{"formula": "Ba9SrTi10O30", "sg": "P4, #75", "xc": "DFT (LDA)", "unit cell volume [Å³]": 608.5, "number of formula units Z": 1}
{"formula": "gamma-TiAl", "xc": "DFT-PBE", "unit cell volume [Å³]": 32.41, "number of formula units Z": 1, "volume per atom [Å³]": 16.20}
{"formula": "Co2MoSi3", "sg": "P-4m2, #115", "xc": "DFT-PBEsol", "unit cell volume (Z = 1) [Å³]": 79.51}
{"formula": "CsRbBi2H2", "sg": "P1, #1", "xc": "MACE-MPA-0+D3(BJ) (machine-learned potential)", "remark": "doubtful", "unit cell volume [Å³]": 191.2, "number of formula units Z": 1}
{"formula": "CdGaSbTe", "sg": "Pmn2_1, #31", "xc": "DFT-HSE06", "unit cell volume [Å³]": 255.2, "number of atoms in the cell": 8, "volume per atom [Å³]": 31.90}
{"formula": "HgFeF5", "sg": "C2/c, #15", "xc": "PBE+U", "unit cell volume [Å³]": 439.3, "number of formula units Z": 4, "volume per atom [Å³]": 15.69}
{"formula": "rock-salt BaS", "sg": "Fm-3m", "xc": "PET-OMat-S (machine-learned potential)", "unit cell volume (Z = 4) [Å³]": 269.3}
{"formula": "Sc3BBi", "sg": "Pm-3m", "xc": "DFT-r2SCAN", "unit cell volume [Å³]": 102.1, "number of formula units Z": 1}
{"formula": "Bi2O2Se", "sg": "I4/mmm", "xc": "DFT-PBE", "unit cell volume (10 atoms) [Å³]": 191.3}
{"formula": "Heusler FeCo2Ge", "sg": "Fm-3m, #225", "xc": "SevenNet-l3i5 (machine-learned potential)", "unit cell volume [Å³]": 188.6, "number of formula units Z": 4}
{"formula": "Y7As3Te3Cl6", "sg": "Cm, #8", "xc": "r2SCAN+rVV10", "unit cell volume (Z = 2) [Å³]": 1150, "volume per atom [Å³]": 30.26}
{"formula": "B22P3Se4", "sg": "P-3m1, #164", "xc": "DFT-r2SCAN", "unit cell volume [Å³]": 645.0, "number of formula units Z": 2, "volume per atom [Å³]": 11.12}
{"formula": "ordered HgSe0.75Te0.25", "sg": "R3m, #160", "xc": "DFT (LDA)", "unit cell volume (hexagonal axes) [Å³]": 709.1, "number of atoms in the cell": 24, "volume per atom [Å³]": 29.55}
{"formula": "AlBNP", "sg": "P-6m2, #187", "xc": "PBE+D3(BJ)", "unit cell volume (Z = 1) [Å³]": 56.23}
{"formula": "LiMnAsO4", "sg": "I-4, #82", "xc": "DFT-PBE", "unit cell volume [Å³]": 197.1, "number of atoms in the cell": 14}
{"formula": "Cs2AcScTe4", "sg": "P2/m, #10", "xc": "r2SCAN+rVV10", "unit cell volume [Å³]": 325.7, "number of formula units Z": 1, "volume per atom [Å³]": 40.71}
{"formula": "NaCu3TiSe4", "sg": "P-43m", "xc": "DFT-HSE06", "unit cell volume (Z = 1) [Å³]": 206.3}
{"formula": "LaZrNbO6", "sg": "P312, #149", "xc": "PBE0", "unit cell volume [Å³]": 129.0, "number of formula units Z": 1}
{"formula": "h-BN", "sg": "P6_3/mmc, #194", "xc": "optB88-vdW", "unit cell volume [Å³]": 36.21, "number of atoms in the cell": 4, "volume per atom [Å³]": 9.053}
{"formula": "Sc2WMo", "sg": "P4mm", "xc": "DFT-PBEsol", "unit cell volume (4 atoms) [Å³]": 76.29}
{"formula": "RbPbF3", "sg": "Pnma, #62", "xc": "DFT-r2SCAN", "unit cell volume (20 atoms) [Å³]": 416.4}
{"formula": "Ga3Al2P2Sb3", "sg": "Cm, #8", "xc": "PET-OMat-S (machine-learned potential)", "unit cell volume [Å³]": 518.1, "number of formula units Z": 2, "volume per atom [Å³]": 25.91}
{"formula": "double perovskite Ba2InNbO6", "xc": "DFT-r2SCAN", "unit cell volume [Å³]": 573.6, "number of atoms in the cell": 40}
{"formula": "LiSrN2", "sg": "Amm2, #38", "xc": "DFT-r2SCAN", "unit cell volume (8 atoms) [Å³]": 105.8, "volume per atom [Å³]": 13.22}
{"formula": "Ba7HgTe6", "sg": "C2/m, #12", "xc": "DFT-PBE", "unit cell volume (Z = 2) [Å³]": 1236}
{"formula": "ordered Hf0.5Zr0.5O2", "sg": "R-3m, #166", "xc": "AM05", "unit cell volume (hexagonal axes, 18 atoms) [Å³]": 194.2}
{"formula": "Mo", "sg": "Im-3m, #229", "xc": "CHGNet 0.3.0 (machine-learned potential)", "unit cell volume (2 atoms) [Å³]": 31.82, "volume per atom [Å³]": 15.91}
{"formula": "Al2O3", "sg": "R3m, #160", "xc": "DFT-PBEsol", "unit cell volume (hexagonal axes) [Å³]": 136.5, "number of formula units Z": 3, "volume per atom [Å³]": 9.103}
{"formula": "Sb2Se2S", "sg": "Pnma", "xc": "r2SCAN+rVV10", "unit cell volume (20 atoms) [Å³]": 528.8}
{"formula": "ordered Zn0.5Cd0.25Hg0.25Se", "sg": "I-42m, #121", "xc": "PET-OMat-S (machine-learned potential)", "unit cell volume [Å³]": 429.1, "number of atoms in the cell": 16}
{"formula": "Y3MgB5", "sg": "R-3m", "xc": "DFT-r2SCAN", "unit cell volume (hexagonal axes, 54 atoms) [Å³]": 783.5}
{"formula": "In2V2O7", "sg": "P-1", "xc": "r2SCAN+U", "unit cell volume (22 atoms) [Å³]": 293.7}